{"compound": "Zr4Al11Ge", "space_group": "Pmmm", "method": "DFT-r2SCAN", "superconducting Tc for a Coulomb pseudopotential of 0.10 [K]": 0.00, "superconducting Tc for a Coulomb pseudopotential of 0.16 [K]": 0.00}
{"compound": "olivine-type Mn2SiS4", "space_group": "Pnma", "system": "at 300 K", "method": "DFT-r2SCAN", "κL [W m-1 K-1]": 2.5, "kL (no isotope scattering) [W m-1 K-1]": 2.5, "lattice thermal conductivity including grain-boundary scattering (100 nm grains) [W m-1 K-1]": 1.7, "lattice thermal diffusivity (D_lat) [mm²/s]": 1.3, "isochoric heat capacity Cv [MJ/(m³ K)]": 1.85, "heat-capacity-weighted anharmonic linewidth (% of frequency)": 2.8}
{"compound": "PbO2", "space_group": "Pnma", "method": "r2SCAN + spin-orbit coupling", "remark": "The undoped crystal's own electrons and holes change the coefficient by 10 μV/K or more up to 10²¹ per cm³ at 300 K, up to 10²¹ at 600 K and up to 10²¹ at 900 K, and the second set's often at heavier doping and lower temperature too. Those values, of which some even have their sign reversed, hang on the overlap, and on giving electrons and holes the same relaxation time. r2SCAN can close a real gap", "intrinsic a-axis thermopower at 600 K [uV/K]": -42, "intrinsic a-axis thermopower at 900 K [uV/K]": -50, "Seebeck coefficient along b at zero doping and T = 300 K [uV/K]": -33, "Seebeck coefficient along b at zero doping and T = 600 K [uV/K]": -53, "Seebeck coefficient along b at zero doping and T = 900 K [uV/K]": -62}
{"compound": "LaCuSi", "space_group": "P63/mmc", "system": "on the lattice of LaZnSi", "method": "DFT-HSE06", "lowest ω_opt(Γ) (< 0 if imaginary) [cm⁻¹]": 74.68}
{"compound": "PbGe3C2", "space_group": "P3m1", "method": "M06-SX", "calculated band gap [eV]": 0.00}
{"compound": "Na3LiWO5", "space_group": "P-1", "system": "at 300 K", "method": "DFT-r2SCAN", "cubic force at classical thermal amplitudes (% of harmonic)": 18, "percent 4-phonon contribution to τ⁻¹ of heat-carrying phonons": 8, "off-diagonal contribution to lattice thermal conductivity in percent": 18}
{"compound": "PbSmCuSe3", "space_group": "Cmcm", "method": "DFT-HSE06", "remark": "4f levels left out", "calculated smallest direct band-gap energy Eg,dir [eV]": 2.10, "calculated Eg (with SOC) [eV]": 1.73, "calculated smallest same-k valence-to-conduction gap with SOC [eV]": 2.00}
{"compound": "Cs4Mg3H10", "space_group": "Cmce", "system": "self-trapped electron", "method": "DFT-r2SCAN", "remark": "no self-trapped carrier was found", "EST [eV]": 0.00}
{"compound": "ZnNi4Sr2Ge3", "space_group": "No. 115", "method": "DFT-r2SCAN", "interband contribution to ε2 at 0.5 eV": 75, "interband contribution to ε2 at 0.75 eV": 45, "interband contribution to ε2 at 1 eV": 26, "interband contribution to ε2 at 1.25 eV": 21, "interband contribution to ε2 at 1.5 eV": 17, "interband contribution to ε2 at 2 eV": 13}
{"compound": "δ-YDS", "space_group": "No. 62", "method": "DFT-r2SCAN", "B/G": 1.80, "longitudinal wave velocity [km s⁻¹]": 7.15, "shear wave velocity [km s⁻¹]": 4.04, "average sound velocity [km s⁻¹]": 4.49, "Debye temperature [K]": 572, "minimum lattice thermal conductivity [W m-1 K-1]": 1.6}
{"compound": "LaCoSb2", "space_group": "P4/nmm", "method": "DFT-r2SCAN", "lowest ω_opt(Γ) (< 0 if imaginary) [cm⁻¹]": 57.92}
{"compound": "CsZnInP2", "space_group": "C2/m", "system": "(110) surface, 11.9 Å film", "method": "r2SCAN+D3(BJ)-ATM", "surface energy per unit area [J/m^2]": 0.60}
{"compound": "rhombohedral barium titanium oxide", "space_group": "No. 160", "system": "barium-site copper, optimal growth conditions for forming the defect", "method": "r2SCAN with HSE06 band edges", "formation energy for EF in the middle of the band gap [eV]": 1.44}
{"compound": "Sn2NbTiSb2", "space_group": "No. 99", "method": "DFT-r2SCAN", "occupation n_3d per Ti atom": 3.0, "occupied Ti 3d band centre relative to EF [eV]": -1.45, "occupation n_4d per Nb atom": 4.4, "occupied Nb 4d band centre relative to EF [eV]": -2.16, "occupation n_5s per Sn atom": 1.3, "occupied Sn 5s band centre relative to EF [eV]": -8.04}
{"compound": "MnNiCa3O6", "space_group": "No. 167", "method": "r2SCAN+U", "calculated smallest direct band-gap energy Eg,dir [eV]": 3.08}
{"compound": "half-Heusler BiNiDy", "method": "GW (G0W0 from r2SCAN)", "VBM quasiparticle weight Z": 0.77, "quasiparticle weight at the conduction band minimum": 0.71}
{"compound": "Co5Y2P2", "space_group": "No. 123", "system": "(001) biaxial strain, ε = +1.5%", "method": "DFT-PBEsol", "net magnetic moment μ [μ_B/atom]": 0.07}
{"compound": "CoCd2Br6", "space_group": "No. 162", "method": "r2SCAN+U+rVV10", "net magnetic moment μ [μ_B/atom]": 0.00}
{"compound": "Ga6PAs4Sb", "space_group": "P3m1", "method": "DFT-r2SCAN", "formation energy from the elements [eV/atom]": -0.39}
{"compound": "CrGaMg2N4", "space_group": "No. 31", "method": "DFT-r2SCAN", "energy above the hull (EAH) [meV atom⁻¹]": 70, "E_coh [eV/atom]": 4.36, "ρ [g/cm^3]": 4.00}
{"compound": "Sn2CoSc6", "space_group": "No. 189", "method": "DFT-r2SCAN", "wavelength of the reflectance dip [nm]": 410, "reflectance at the dip minimum [%]": 41}
{"compound": "Co2LaB2", "space_group": "No. 139", "system": "(100) face, 7.1 Å thick", "method": "WC", "WF [eV]": 3.96}
{"compound": "SrBa2B6O12", "space_group": "No. 167", "method": "DFT-r2SCAN", "highest phonon frequency ω_max [cm⁻¹]": 1539, "centroid of the phonon DOS [cm⁻¹]": 567, "ΘD from the first moment of the phonon DOS [K]": 1088, "max. phononic bandgap width [cm⁻¹]": 187, "zero-point vibrational energy (ZPVE) [meV atom⁻¹]": 105.5, "gravimetric heat capacity at constant volume (298 K) [J/(g K)]": 0.511}
{"compound": "Ru2CoHfC", "space_group": "No. 123", "method": "DFT-r2SCAN", "local magnetic moment on Hf [μ_B]": -0.09, "local magnetic moment on Co [μ_B]": 1.06, "local magnetic moment on Ru [μ_B]": 0.15}
{"compound": "NaPb2LaCl8", "space_group": "P2/m", "method": "r2SCAN shifted to the HSE06 gap + spin-orbit coupling", "long-wavelength refractive index": 1.89, "high-frequency dielectric constant": 3.55, "n(589 nm)": 1.94, "double refraction at long wavelengths": 0.049, "Δn(589 nm)": 0.053, "Abbe number": 21}
{"compound": "delafossite silver indium oxide", "space_group": "No. 166", "method": "derived from the RPA on formation and cohesion (on r2SCAN's orbitals)", "formation energy per oxygen atom in the random phase approximation [eV]": -2.49}
{"compound": "MnGaICl4", "space_group": "C2/m", "method": "r2SCAN+U+rVV10", "effective mass of electrons [m_e]": 0.60}
{"compound": "CaCuSF", "space_group": "P4/nmm", "method": "r2SCAN with HSE06 band edges", "n-type doping limit below the CBM [eV]": 1.93}
{"compound": "GeSi5", "space_group": "No. 119", "system": "at a pressure of 2 GPa", "method": "DFT-HSE06", "calculated minimum direct energy gap [eV]": 1.165}
{"compound": "LiB", "space_group": "Fd-3m", "method": "DFT-r2SCAN", "ρ [g/cm^3]": 2.10, "decomposition energy (negative if stable) [meV atom⁻¹]": 416, "E_coh [eV/atom]": 3.71}
{"compound": "chalcopyrite CuAlSe2", "space_group": "I-42d", "method": "DFT-r2SCAN", "remark": "signs depend on the cell's orientation", "piezoelectric charge constant (d14) [pC/N]": 1.3, "piezoelectric charge constant (d36) [pC/N]": 0.6}
{"compound": "C15H11NO3S", "space_group": "P-1", "method": "r2SCAN+rVV10", "effective mass of electrons [m_e]": 3.90}